First-principles data

crystal & symmetry & case & theory & remark & result \\
\hline
RbK2WS4 & I-42m & - & DFT (r2SCAN) & doubtful: the cell and its end members may not have kept one structure & energy of mixing from K3WS4 and Rb3WS4 in the I-43m structure 0.626 meV/atom \\
MgIn5Ga2 & I4/mmm, tetragonal & - & DFT (r2SCAN) & - & mean Bader charge (Mg) 1.44 e; mean Bader charge (In) -0.24 e; mean Bader charge (Ga) -0.13 e \\
TlCaFeCl5 & C2/c, monoclinic & - & r²SCAN+U+rVV10 & - & mean electron mass 37.00 electron masses \\
MgCd4S2Se3 & R3m, rhombohedral & keeping the MgZn4S2Se3 lattice & DD-r²SCANH & - & calculated band gap 2.47 eV \\
Rb4Mg2PbSn & Amm2, orthorhombic & - & r²SCAN shifted to the HSE06 gap+SOC & - & refractive index at 589 nm (along a) 3.26; refractive index at 589 nm (along b) 2.08; refractive index at 589 nm (along c) 2.99 \\
MgBeS2 & Cm, monoclinic & - & DFT (r2SCAN) & - & mean phonon frequency (Mg) 274 cm-1; mean phonon frequency (Be) 452 cm-1; mean phonon frequency (S) 263 cm-1 \\
La2RhGe3 & Pmm2, orthorhombic & - & DFT (r2SCAN) & - & permittivity at 633 nm (ε1) 2.7; permittivity at 633 nm (ε2) 20 \\
SbSeBr & P63mc, hexagonal & - & HSE06+D3 & - & bulk modulus 19 GPa \\
Sc4Zr2Cu8Be12Zn3 (1 1 0) surface & C2/m, monoclinic & - & DFT (r2SCAN) & - & surface energy 1.97 J/m² \\
Cu2SiSe3 (0 1 0) surface & Cmc21, orthorhombic & terminated by Cu2SiSe3 over Cu2SiSe3 & DFT (r2SCAN) & - & surface energy 0.29 J/m² \\
ReNb2WSe8 & Pmm2, orthorhombic & - & HSE06+D3(BJ) & - & calculated band gap 0.00 eV \\
C7H11MnN5O7 & P-1, triclinic & - & r²SCAN+rVV10 & - & net moment 0.00 μB per atom \\
CeRhSn & P-62m & - & DFT (r2SCAN) & - & largest spin moment within a sphere 0.74 μB \\
TaPd2Pt8 & C2/m, monoclinic & - & DFT (r2SCAN) & - & interband ε2 (0.5 eV) 161; interband ε2 (0.75 eV) 101; interband ε2 (1 eV) 75; interband ε2 (1.25 eV) 63; interband ε2 (1.5 eV) 46; interband ε2 (2 eV) 26 \\
CaSnTeO6 & P312, trigonal & +2% uniaxial deformation along [1-100] & DFT-PBEsol & - & mean electron mass 0.40 electron masses \\
Ag2AuSn2 & P3m1 & at 3 GPa & revTPSS & doubtful: the cells may differ in a second way, such as a distortion that only some of them made, so their differences needn't come from the stated change & density of states within about 0.2 eV of the Fermi level 0.359 states/eV per atom \\
C15H12N10O2 & P-1, triclinic & - & r²SCAN+rVV10 & - & nearest neighbours (H–O) 0.97 Å; nearest neighbours (H–N) 1.04 Å; nearest neighbours (C–H) 1.08 Å; nearest neighbours (C–O) 1.23 Å; nearest neighbours (C–N) 1.32 Å \\
Pd4Cu3Al2 & P-3m1, trigonal & - & DFT (r2SCAN) & - & unscreened plasma energy of free electrons 6.08 eV; least unscreened plasma energy over polarisations 4.16 eV; lowest plasmon 15.01 eV; plasmonic quality −ε1/ε2 at 633 nm 0.95; sunlight absorbed by an opaque piece 30 %; daylight through a 10 nm film 36 % \\
BiZnAlSe4 & P4/nnc & wavelength: 355, thickness: 2000, diameter: 80, bias: 5, gap: HSE06, bands: semilocal & AMSET (on r²SCAN's bands) & - & mobility of electrons in the photodiode 50.4 cm²/(V s); mobility of holes in the photodiode 8.1 cm²/(V s) \\
Sr2CuZn3 & Fmmm, orthorhombic & - & DFT (r2SCAN) & - & colour CIELAB (L*) 85; colour CIELAB (a*) -1; colour CIELAB (b*) 0.00; colour CIELAB (C*) 1 \\
Co7Sn & Fm-3m, cubic & - & LAK & - & net moment 1.50 μB per atom \\
ErCuSb2 & P4/nmm, tetragonal & - & DFT (r2SCAN) & - & wavelength (dip in reflectance) 480 nm; reflectance (dip in reflectance) 47 % \\
LaGd2Mg3CdIn2 & Amm2 & 155Gd Mössbauer spectrum & DFT (r2SCAN) & - & isomer shift against a source in SmPd3 (Gd) 0.41 mm/s; quadrupole coupling (Gd) -4.79 mm/s; field gradient Vzz (Gd) -10.9 ×10²¹ V/m²; field gradient's asymmetry (Gd) 0.73 \\
AgCuIn2Se4 & I-42m, tetragonal & - & PET-OMAD-S (machine-learned potential) & - & elastic constant C44 23.91 GPa; Poisson's ratio (Hill average) 0.369; longitudinal speed of sound in a polycrystal 3.673 km/s; transverse speed of sound in a polycrystal 1.675 km/s; elastic Debye temperature 190.7 K \\
SrRh2SiP & I4mm & - & DFT (r2SCAN) & - & colour CIELAB (L*) 74; colour CIELAB (a*) 0.00; colour CIELAB (b*) 3; colour CIELAB (C*) 3 \\
indium(101) bonded to vanadium carbide (001) & - & - & r²SCAN+rVV10 & - & work of separation 1.25 J/m²; work of adhesion (at most twice the metal's surface energy) 1.03 J/m²; contact angle 0 degrees; spacing 2.47 Å \\
LiTa3O8 & C2/c & - & DFT (r2SCAN) & - & highest phonon frequency 918 cm-1; mean phonon frequency 377 cm-1; Debye temperature of the mean phonon frequency 723 K; widest phonon gap 82 cm-1; zero point energy 70.1 meV/atom; isochoric specific heat at 298 K 0.330 J/(g K) \\
Ca2PdSi & Amm2, orthorhombic & - & DFT (r2SCAN) & - & field gradient Vzz (Pd) -13.0 ×10²¹ V/m²; field gradient's asymmetry (Pd) 0.24; quadrupole coupling size (Pd) 207 MHz; highest NQR line (Pd) 61.4 MHz; field gradient Vzz (Si) 1.02 ×10²¹ V/m²; field gradient's asymmetry (Si) 0.27 \\
RaSrO2 & R-3m, rhombohedral & - & DFT (r2SCAN) & - & energy above hull 49 meV/atom; cohesive energy 4.94 eV/atom; density 7.11 g/cm³; formation energy with spin-orbit coupling -2.706 eV/atom \\
Rb2CdBr2F2 & I4/mmm & - & r²SCAN+rVV10 & - & density 4.62 g/cm³; energy above competing phases -9 meV/atom; cohesive energy 3.34 eV/atom \\
ScPd2CuGa2 & P-3m1, trigonal & - & hybrid DFT (HSE06) & - & calculated band gap 0.00 eV \\
TeO2 & Fdd2, orthorhombic & sulfur on the oxygen site, Δμ at the growth limit of lowest defect ΔHf & r²SCAN with HSE06 band edges & further charges may be stable & formation energy with Fermi level in mid gap 2.15 eV \\